Calculated properties

With r²SCAN, we obtain for the Fe-Pd-Zn compound FePd<sub>5</sub>Zn<sub>2</sub> [Pbam] an energy above hull of 24 meV/atom, a cohesive energy of 3.88 eV/atom, a states at Fermi level of 0.37 per eV per atom, an unenhanced Sommerfeld coefficient of 6.96 mJ/(mol K²) and a density of 10.44 g/cm³. Calculations on DyCuPb [P63mc] with r²SCAN (remark: 4f levels left out) yield an energy above hull of 27 meV/atom, a states at Fermi level of 0.12 per eV per atom, an unenhanced Sommerfeld coefficient of 0.87 mJ/(mol K²), a density of 10.81 g/cm³ and a formation energy with spin-orbit coupling of -0.519 eV/atom. When CaCu (Pnma) is measured, the density is 3.52 g/cm³ (α, X-ray diffraction). Calculations on the Ca-Cu compound CaCu [Pnma] with r²SCAN yield an energy above hull of 0.0 meV/atom, a cohesive energy of 3.10 eV/atom, a states at Fermi level of 0.49 per eV per atom, an unenhanced Sommerfeld coefficient of 2.30 mJ/(mol K²) and a density of 3.65 g/cm³. With r2SCAN, quasi-harmonic to first order, at constant pressure, with the electrons' part, if any, we obtain for TiRhSi [Pnma] a heat capacity at constant pressure at 300 K by r2SCAN of 69.0 J/(mol K). With r²SCAN, we obtain for Sr2Pd4AsP3 [P-4m2] an energy above hull of 60 meV/atom, a cohesive energy of 4.14 eV/atom, a states at Fermi level of 0.48 per eV per atom, an unenhanced Sommerfeld coefficient of 11.2 mJ/(mol K²) and a density of 6.87 g/cm³. Calculations on the W-Co compound WCo<sub>7</sub> [Fm-3m] (-1% biaxial strain in the (001) plane) with PBEsol+DMFT yield an electronic heat capacity coefficient γ of 68.296 mJ/(mol K²). Calculations on Cu<sub>9</sub>Ga<sub>4</sub> with 11/36 of the Cu sublattice occupied by Ni and 8/16 of the Ga sublattice by Zn with r²SCAN yield a volume change on forming from the elements of -6.82 %, a heat of formation of -0.1410 eV/atom and an energy above competing phases of 0.0337 eV/atom. Calculations on the titanium gallium germanide Ti<sub>4</sub>GaGe<sub>7</sub> [I-4m2] with r²SCAN yield an energy above hull of 13 meV/atom, a cohesive energy of 4.50 eV/atom, a states at Fermi level of 0.21 per eV per atom, an unenhanced Sommerfeld coefficient of 6.1 mJ/(mol K²) and a density of 6.68 g/cm³. With PBEsol+DMFT, we obtain for karelianite (divanadium trioxide) (V2O3) an electronic heat capacity coefficient γ of 77.25 mJ/(mol K²). With PBEsol+DMFT, we obtain for the Rh-Ni compound Rh<sub>2</sub>Ni [C2/m] an electronic heat capacity coefficient γ of 25.422 mJ/(mol K²). Calculations on the Ti-Ir-Co compound Ti<sub>3</sub>IrCo<sub>2</sub> [P4/mmm] with PBEsol+DMFT yield an electronic heat capacity coefficient γ of 24.762 mJ/(mol K²). Experimentally, BiPtTe (maslovite, Pa-3) has a density of 11.81 g/cm³ (calculated from X-ray cell). With r2SCAN+rVV10, we obtain for the bismuth platinum telluride BiPtTe [P2<sub>1</sub>/m] an energy above hull of 29 meV/atom, a cohesive energy of 4.06 eV/atom, a states at Fermi level of 0.44 per eV per atom, an unenhanced Sommerfeld coefficient of 3.09 mJ/(mol K²), a density of 11.36 g/cm³ and a formation energy with spin-orbit coupling of -0.305 eV/atom.